[DFT-PBEsol] KErO₂ in R3̄m: unit-cell volume (hexagonal axes) = 186.4 Å³, number of atoms in the cell = 12
[DFT-PBEsol] ZnO in P4₂/mmc: unit-cell volume (Z = 2) = 47.65 Å³
[DFT-PBEsol] CuAgV2O6 in R3: unit-cell volume (hexagonal axes, 30 atoms) = 318.4 Å³
[r²SCAN+rVV10] BaCu₂ in P6/mmm: unit-cell volume (Z = 1) = 72.03 Å³
[PBE+U] ReCrO₄ in C2/m: unit-cell volume (Z = 4) = 258.0 Å³
[non-SCC DFTB (tight binding)] spinel Si₃N₄: unit-cell volume (Z = 8) = 519.4 Å³, volume per atom = 9.275 Å³
[DFT-r2SCAN] SmRuSi in P4/nmm: unit-cell volume = 120.2 Å³, number of formula units Z = 2
[PET-OMat-S (machine-learned potential)] V4CrFe3 in P4/mmm: unit-cell volume (Z = 1) = 95.85 Å³
[SCAN] Ga₄SbBi₃ in P4̄3m: unit-cell volume = 247.8 Å³, number of formula units Z = 1
[DFT (LDA)] Ti₄N₄SO in Cm: unit-cell volume = 320.4 Å³, number of atoms in the cell = 20, volume per atom = 16.02 Å³
[EAM (force field)] face-centered cubic Zr: unit-cell volume (4 atoms) = 93.06 Å³
[DFT-r2SCAN] Y₂BiPaO₈ in P2/m: unit-cell volume = 155.6 Å³, number of formula units Z = 1
[r²SCAN-L] CuGaI₄ in I4̄: unit-cell volume (Z = 2) = 446.3 Å³, volume per atom = 37.19 Å³
[r²SCAN+U+rVV10] GaV₂O₄ in P2/c: unit-cell volume = 148.7 Å³, number of formula units Z = 2
[SevenNet-l3i5 (machine-learned potential)] MgLa2TiO6 in P4/mmm: unit-cell volume = 122.3 Å³, number of atoms in the cell = 10
[PET-MAD-S 1.6 (machine-learned potential)] CaCdPH in P6₃mc: unit-cell volume = 152.1 Å³, number of formula units Z = 2, volume per atom = 19.01 Å³
[r²SCAN+rVV10] Hf₂Nb₂CN₃ in P3̄m1: unit-cell volume = 89.91 Å³, number of formula units Z = 1
[SevenNet-l3i5 (machine-learned potential)] D019 Ti₃In in P6₃/mmc: unit-cell volume (Z = 2) = 145.3 Å³, volume per atom = 18.17 Å³
[DFT (LDA)] InGaAl₂P₄ in P4̄m2: unit-cell volume = 168.4 Å³, number of atoms in the cell = 8
[DFT-PBE] LaAl2Zn2 in P-3m1: unit-cell volume = 114.4 Å³, number of formula units Z = 1
[DFT-PBE] FeB-type TiSi in Pnma: unit-cell volume (Z = 4) = 119.3 Å³, volume per atom = 14.91 Å³
[GFN1-xTB (tight binding)] BN in P6̄m2: unit-cell volume = 37.04 Å³, number of formula units Z = 2, volume per atom = 9.260 Å³
[DFT-r2SCAN] MgAlTaWN₄ in Pmn2₁: unit-cell volume (16 atoms) = 152.3 Å³, volume per atom = 9.520 Å³
[DFT-r2SCAN] Li₄HP₅O₁₅ in P1̄: unit-cell volume (Z = 2) = 519.0 Å³
[DFT-r2SCAN] La₄In₅Ge₂ in P2/m: unit-cell volume = 314.4 Å³, number of formula units Z = 1
[DFT-PBEsol] Ru₃Zn in P6̄m2: unit-cell volume (Z = 1) = 53.60 Å³
[HSE06+D3(BJ)] Ta2NbPtS8 in Pmm2: unit-cell volume (12 atoms) = 217.9 Å³
[DFT-r2SCAN] CuGaHfSe3 in Cmcm: unit-cell volume (Z = 4) = 526.6 Å³
[RPBE] Cd4Sb2O in I4/mmm: unit-cell volume (Z = 2) = 332.8 Å³, volume per atom = 23.77 Å³
[DFT-HSE06] Ti₅C₄O in R3̄m: unit-cell volume (hexagonal axes, Z = 3) = 298.4 Å³
[r²SCAN+rVV10] NiAgZnBi₂ in P1: unit-cell volume (80 atoms) = 1818 Å³
[DFT-HSE06] Sc₂MnFeAu₈ in I4/mmm: unit-cell volume = 424.2 Å³, number of formula units Z = 2